First-principles data

At the vdW-DF3-opt2 level, the lead bismuth selenide Pb₃Bi₂Se₆ (space group R3̄m, No. 166) shows a net magnetic moment of 0.00 μB/formula unit.
According to DFT-r2SCAN, the yttrium silicide Y₂Si₃ (space group Cmcm, No. 63) has a net magnetic moment of 0.00 μB/formula unit.
According to DFT-r2SCAN, RhSbO₄ (space group Pnc2, No. 30) has a net magnetic moment of 0.00 μB/formula unit.
According to HISS, the Fe-Rh-Zn compound Fe₄Rh₅Zn (space group P4/mmm, No. 123) (remark: another spin order may be lower) has a net magnetic moment of 19.03 μB/formula unit.